DFT results

r2SCAN+rVV10 gives a (110)-oriented surface of tetragonal Cs2InSe2I (I-4m2) (remark: may be polar) a surface energy per unit area of 0.5 J/m^2.